First-principles data

Task: estimate the r²SCAN result for La2InGe2 (P4/mbm).
Answer: density ρ 6.77 g/cm^3, ΔE vs. competing phases -42 meV/atom and Fermi-level density of states 0.49 per eV per atom

Task: estimate the r²SCAN result for Tl(PF6)Ar2 (P-3m1).
Answer: density ρ 3.42 g/cm^3, ΔE vs. competing phases 20 meV/atom and E_coh 3.23 eV per atom

Task: estimate the PBE+U result for Cu2MnF6 (P21/c).
Answer: density ρ 4.30 g/cm^3

Q: What does PBEsol give for Rb2(NO3)Cl (R3m)?
A: The density ρ is 2.66 g/cm^3.

Task: estimate the PBE result for Li2Ir (P6/mmm).
Answer: density ρ 8.51 g/cm^3, ΔE vs. competing phases -38 meV/atom, E_coh 3.72 eV per atom and Fermi-level density of states 0.21 per eV per atom

Q: What does r2SCAN+rVV10 give for rhombohedral CsGeCl3 (R3m)?
A: The density ρ is 3.37 g/cm^3, the ΔE vs. competing phases is -29 meV/atom and the E_coh is 3.35 eV per atom.
Experimentally, CsGeCl3 (hexagonal) has a density of 3.15 g/cm³ (298 K).

Task: estimate the r²SCAN result for La3Pd4Si4 (Immm).
Answer: density ρ 7.03 g/cm^3, ΔE vs. competing phases 0 meV/atom, E_coh 5.25 eV per atom and Fermi-level density of states 0.68 per eV per atom

Q: What does r²SCAN give for Pt2AuGa4Al2 (P-3m1)?
A: The density ρ is 9.55 g/cm^3, the ΔE vs. competing phases is -1 meV/atom, the E_coh is 4.32 eV per atom and the Fermi-level density of states is 0.34 per eV per atom.

Q: What does r²SCAN give for Ti2NH2 (P-3m1)?
A: The density ρ is 4.63 g/cm^3, the E_coh is 4.90 eV per atom and the Fermi-level density of states is 0.39 per eV per atom.

Q: What does PBE give for KLiO (C2/c)?
A: The density ρ is 2.08 g/cm^3, the ΔE vs. competing phases is 24 meV/atom and the E_coh is 3.27 eV per atom.

Task: estimate the r²SCAN result for Ba2AlH7 (C2/c).
Answer: density ρ 3.64 g/cm^3, ΔE vs. competing phases -32 meV/atom and E_coh 2.93 eV per atom

Task: estimate the r²SCAN result for lead molybdenum sulfide Chevrel phase.
Answer: density ρ 5.97 g/cm^3, ΔE vs. competing phases -14 meV/atom, E_coh 4.79 eV per atom and Fermi-level density of states 0.45 per eV per atom
In experiments on it, the density is 6.18 g/cm³ (Chevrel).

Q: What does PBE give for NiPtBe2 (Fm-3m)?
A: The density ρ is 10.99 g/cm^3, the ΔE vs. competing phases is -36 meV/atom, the E_coh is 5.07 eV per atom and the Fermi-level density of states is 0.40 per eV per atom.

Task: estimate the r2SCAN+rVV10 result for Sr4SiI3Br (C2/m).
Answer: density ρ 3.96 g/cm^3, ΔE vs. competing phases 46 meV/atom and E_coh 3.59 eV per atom

Q: What does r²SCAN give for Nb2VOs3 (P63/mmc)?
A: The density ρ is 14.35 g/cm^3, the ΔE vs. competing phases is 47 meV/atom, the E_coh is 7.22 eV per atom and the Fermi-level density of states is 1.12 per eV per atom.

Q: What does r²SCAN give for TiV2H (P4/nmm)?
A: The density ρ is 5.37 g/cm^3, the ΔE vs. competing phases is 56 meV/atom, the E_coh is 4.24 eV per atom and the Fermi-level density of states is 0.95 per eV per atom.

Q: What does PBEsol give for ZnO (F-43m) (+1.5% biaxial strain in the (001) plane)?
A: The density ρ is 5.704 g/cm^3, the average nearest-neighbour interatomic distance is 1.975 Å, the minimum first-shell distance around Zn is 1.975 Å, the maximum first-shell Zn–neighbour separation r_max is 1.975 Å and the strain component in the direction normal to (001) is -2.400 %.
In experiments on unstrained ZnO (P63mc), the density is 5.61 g/cm³ (bulk).

Q: What does r2SCAN+rVV10 give for SnGeTe2 (Pm)?
A: The density ρ is 6.15 g/cm^3 and the E_coh is 3.28 eV per atom.

Q: What does r2SCAN+rVV10 give for Bi2CdS4 (Pnma)?
A: The density ρ is 6.49 g/cm^3, the ΔE vs. competing phases is 23 meV/atom and the E_coh is 3.20 eV per atom.

Task: estimate the r²SCAN result for NbRuN (P4/nmm).
Answer: density ρ 9.611 g/cm^3, average nearest-neighbour interatomic distance 2.103 Å, lattice constant a 3.020 Å, unit-cell edge length c 7.880 Å and avg. NN distance at the Nb site (5 neighbors) 2.180 Å

Q: What does r²SCAN give for KSnCl3 (Cmc21)?
A: The density ρ is 2.88 g/cm^3, the ΔE vs. competing phases is 21 meV/atom and the E_coh is 3.19 eV per atom.

Q: What does r2SCAN+D4 give for As3NS3 (R3m)?
A: The density ρ is 3.41 g/cm^3 and the ΔE vs. competing phases is 260 meV/atom.

Q: What does r²SCAN give for Y3Ru3GeAs2 (P-62m)?
A: The density ρ is 8.02 g/cm^3, the E_coh is 5.55 eV per atom and the Fermi-level density of states is 0.254 per eV per atom.

Q: What does r2SCAN+D4 give for oxovanadium(IV) hydroxide (Amm2)?
A: The density ρ is 3.35 g/cm^3 and the ΔE vs. competing phases is 9 meV/atom.
As measured, VO(OH)2 (duttonite, C2/c) has a density of 3.24 g/cm³.

Task: estimate the r²SCAN result for SrMg2F6 (P-31m).
Answer: density ρ 3.39 g/cm^3, ΔE vs. competing phases 21 meV/atom and E_coh 5.11 eV per atom

Q: What does PBE give for Ag2TeS3 (Cc)?
A: The density ρ is 4.92 g/cm^3, the ΔE vs. competing phases is 0 meV/atom and the E_coh is 2.81 eV per atom.

Task: estimate the r2SCAN+rVV10 result for CaNi4Sn2 (I4/mcm).
Answer: density ρ 7.56 g/cm^3, ΔE vs. competing phases -20 meV/atom, E_coh 4.44 eV per atom and Fermi-level density of states 0.56 per eV per atom

Task: estimate the r²SCAN result for Tl3CuBr5 (C2/c).
Answer: density ρ 6.20 g/cm^3, ΔE vs. competing phases 30 meV/atom and E_coh 2.63 eV per atom

Q: What does vdW-DF-cx give for SrGeCl4 (P2/c)?
A: The density ρ is 3.17 g/cm^3.

Task: estimate the r2SCAN+rVV10 result for Rb2TcNCl5 (I4/mmm).
Answer: density ρ 3.17 g/cm^3, ΔE vs. competing phases 21 meV/atom and E_coh 3.75 eV per atom

Task: estimate the r²SCAN result for K2BiAuO4 (C2/m).
Answer: density ρ 6.52 g/cm^3, ΔE vs. competing phases 106 meV/atom and E_coh 3.44 eV per atom

Task: estimate the r²SCAN result for KAg2SbS4 (I-42m).
Answer: density ρ 4.13 g/cm^3, ΔE vs. competing phases -1 meV/atom and E_coh 3.11 eV per atom